Calculated properties

Task: estimate the DFT-r2SCAN result for C1 N4 V5 (R-3m).
Answer: cell volume (hexagonal axes) 261.6 Å³, number of formula units Z 3 and volume per atom 8.719 Å³

Task: estimate the r2SCAN+U result for Gd1 Mn3 O12 V4 (Im-3).
Answer: cell volume 412.4 Å³ and number of formula units Z 2

Task: estimate the HSEsol result for TaTi2AlB (P4/mmm).
Answer: cell volume 75.85 Å³ and number of formula units Z 1

Q: What does PBE+U give for Li4 Ni3 O16 Ti5 (Cm)?
A: The cell volume (Z = 2) is 574.6 Å³.

Q: What does DFT-PBEsol give for Na2InAlTe4 (I-4)?
A: The cell volume is 563.2 Å³ and the number of formula units Z is 2.

Q: What does DFT-HSE06 give for Cs1 F1 I1 (I4/mmm)?
A: The cell volume is 421.8 Å³ and the number of atoms in the cell is 12.

Task: estimate the DFT-r2SCAN result for Al12 Fe1 Ni1 (Amm2).
Answer: cell volume (Z = 2) 413.8 Å³

Task: estimate the DFT-PBEsol result for PbGe2Si2 (Imm2).
Answer: cell volume 492.3 Å³ and number of formula units Z 4

Task: estimate the AM05 result for Ga3 P1 Sb2 (Imm2).
Answer: cell volume 306.4 Å³ and number of formula units Z 2

Task: estimate the DFT-r2SCAN result for As2 Cs1 Rh2 (I4/mmm).
Answer: cell volume (10 atoms) 240.4 Å³

Task: estimate the r2SCAN+rVV10 result for Ag2 Au1 I6 Pd1 (P-1).
Answer: cell volume (Z = 1) 322.9 Å³

Q: What does r2SCAN+rVV10 give for Na2(HF)4F2·H2O (C2)?
A: The cell volume (30 atoms) is 298.5 Å³.